First-principles data

Task: estimate the HSE06 result for the neutral vanadium vacancy (site 1 of 3) in Hf1 O8 V3 (Cm) (36-atom simulation cell).
Answer: density of states within about 0.4 eV of the Fermi energy 0.000 states/eV per atom, M_tot per cell 4 μ_B and maximum atom-resolved spin moment 0.840 μ_B

Task: estimate the r²SCAN result for Au4 Ge3 La2 Zn1 (P-4m2).
Answer: L* 77, CIELAB red-green coordinate a* 0.00, color parameter b* 0.00 and CIELAB chroma C* 1

Q: What does r²SCAN give for Mo1 W3 (P4/mmm)?
A: The total e–ph coupling constant is 0.30, the Σλ_ν/λ for the three lowest phonon branches (ν = 1–3) is 25 %, the T_c is 0.00 K, the T_c (anisotropic) is 0.00 K, the γ (with electron-phonon mass enhancement) is 5.1 mJ/(K² mol of formula units) and the D(E_F) including both spins is 0.42 per eV per atom.

Q: What does r²SCAN-L give for P1 Sc2 Se1 (P6_3/mmc)?
A: The formation enthalpy is -1.8 eV atom⁻¹.

Task: estimate the r²SCAN+rVV10 result for I3 N1 Nd2 (C2/m) (remark: 4f levels left out).
Answer: E_above_hull 36 meV/atom, mass density 5.78 g/cm3 and formation enthalpy with spin-orbit coupling -1.681 eV atom⁻¹

Q: What does r²SCAN give for Ga3 Sr6 Zn1 (P2_1/m)?
A: The smallest gallium–gallium separation d_min is 2.59 Å, the minimum strontium–gallium bond distance d_min is 3.24 Å and the minimum strontium–zinc bond distance d_min is 3.38 Å.

Task: estimate the r²SCAN result for MoZn3 (Pm-3m).
Answer: rigidity modulus 89 GPa and E 224 GPa

Q: What does r²SCAN give for Al1 Co1 Ga2 (Cmcm)?
A: The ⟨V_Bader⟩(Co) is 16.7 Å3, the ⟨V_Bader⟩(Ga) is 15.0 Å3 and the ⟨V_Bader⟩(Al) is 8.8 Å3.

Task: estimate the r²SCANh result for K1 Na3 O5 W1 (C2/m).
Answer: calculated bandgap energy 5.2 eV

Q: What does r²SCAN give for Si1 Ta4 Zn1 (P4/mcc)?
A: The worst-axis resistivity scaling figure of merit ρ_0 × λ is 19.6 ×10⁻¹⁶ Ω m².

Task: estimate the r²SCAN+SOC result for Cu1 K1 S3 Zr1 (Cmcm) (remark: The undoped crystal's own electrons and holes change the coefficient by 10 μV/K or more up to 10¹⁹ per cm³ at 900 K, and the second set's often at heavier doping and lower temperature too. Those values hang on the gap, and on giving electrons and holes the same relaxation time. r2SCAN usually makes a gap too narrow. HSE06 gives these bands a gap of 1.49 eV).
Answer: undoped a-axis Seebeck coefficient at 600 K -88 μV/K, undoped a-axis Seebeck coefficient at 900 K -99 μV/K, undoped b-axis Seebeck coefficient at 600 K -153 μV/K, intrinsic Seebeck coefficient along the c axis at 600 K 718 μV/K and intrinsic Seebeck coefficient along the c axis at 900 K 523 μV/K

Q: What does r²SCAN give for ZrCrSi (P4/nmm)?
A: The 400–700 nm absorption cross section per volume of a sphere in water in the small-particle limit is 15 μm²/μm³ and the 700–1350 nm absorption cross section per volume of a sphere in water in the small-particle limit is 4.7 μm²/μm³.